Simulation summary

SrCu2S2 [Fddd] by r²SCAN -> average electron effective mass 0.24 m_0
Zr3Au4Sn4 [I-42m] by r²SCAN -> average electron effective mass 0.66 m_0
Tl3VO4 [Imm2] by r²SCAN -> average electron effective mass 1.10 m_0
Y3NO3 [R-3m] by LDA -> average electron effective mass 0.55 m_0
Li3Sr3La5O12 [Pm] by r²SCAN -> average electron effective mass 1.10 m_0
C12H16CdN2S8 [C2/m], biaxially strained by +1.6% in the (010) plane, cell otherwise fixed by r2SCAN+D3(BJ) -> average electron effective mass 1.95 m_0
ordered MoS0.25Se0.75Te [Cm], applied [010]–[100] shear of +1.2% by rev-vdW-DF2 -> average electron effective mass 0.59 m_0
LiGaBr4 [P21/c] by r2SCAN+rVV10 -> average electron effective mass 0.61 m_0
FrPbBi [Imm2] by r2SCAN+rVV10 -> average electron effective mass 0.27 m_0
RbGaI2 [R-3m] by r2SCAN+rVV10 -> average electron effective mass 0.49 m_0
C8H12S4 [P-1], at 1.5 GPa by r2SCAN+D3(BJ) (remark: doubtful) -> average electron effective mass 1.87 m_0
RbCrH2F6 [C2/c] by r2SCAN+U+rVV10 -> average electron effective mass 27.00 m_0